Simulation summary

Compound & Space group & Theory & Absorption of a small sphere in water (400 to 700 nm) [μm²/μm³] & Absorption of a small sphere in water (700 to 1350 nm) [μm²/μm³] \\
\hline
InMn3C & Pm-3m, #221 & r2SCAN meta-GGA & 14 & 4.3 \\
PdRh3La2Ge4 & P-4m2, #115 & r2SCAN meta-GGA & 22 & 6.5 \\
Cu2AgSe2 & P-3m1, #164 & r2SCAN+rVV10 & 6.9 & 20 \\
AlGa4Ag3Sr2 & P-4m2, #115 & r2SCAN meta-GGA & 24 & 5.0 \\
InPt4Ho & F-43m, #216 & r2SCAN meta-GGA & 12 & 4.6 \\
Al6Ag4Ba & P-6m2, #187 & r2SCAN meta-GGA & 13 & 3.6 \\
AgHf4Te8 & F-43m & r2SCAN+rVV10 & 16 & 3.6 \\
Ga2Ba2Ge2As & C2/m, #12 & r2SCAN meta-GGA & 15 & 5.5 \\
CsHgPo & Immm & r2SCAN+rVV10 & 10 & 3.2 \\
NbHf5Si4 & P4/m, #83 & r2SCAN meta-GGA & 13 & 5.7 \\
BiSnAg6 & Pmm2, #25 & r2SCAN meta-GGA & 14 & 3.9 \\
Al4NiSc5 & P4/mmm, #123 & r2SCAN meta-GGA & 14 & 4.2 \\